Calculated properties

Within HISS, CrB-type molybdenum monoboride is found to have a unit cell volume of 80.33 Å³, a number of formula units Z of 4 and a volume per atom of 10.04 Å³.
Within r²SCAN+U, BaLa4Cu4FeO13 (P4/m) is found to have a unit cell volume (Z = 1) of 290.7 Å³.
Within PET-OMat-S+D3(BJ) (machine-learned potential), alpha-gallium mononitride is found to have a unit cell volume (4 atoms) of 46.06 Å³.
ordered ZnGe0.5Si0.5P2 (I-4) was studied in SevenNet-l3i5 (machine-learned potential), where its unit cell volume equals 319.5 Å³, its number of atoms in the cell equals 16 and its volume per atom equals 19.97 Å³.
HfTi2Ni9 (P4/mmm) was studied in DFT (r2SCAN), where its unit cell volume (12 atoms) equals 141.6 Å³ and its volume per atom equals 11.80 Å³.
LiScMn2O4 (Pmmm) was studied in rigid-ion Morse (force field) (remark: doubtful: it relaxed to a cell whose proportions differ from the given one's by over 8%), where its unit cell volume equals 93.03 Å³ and its number of atoms in the cell equals 8.
Within DFT (r2SCAN), beta-sodium tetrathioantimonate is found to have a unit cell volume of 368.7 Å³ and a number of formula units Z of 2.
Sr2Sc2B2O5(BO3)2 (P-1) was studied in DFT (r2SCAN), where its unit cell volume equals 220.6 Å³ and its number of formula units Z equals 1.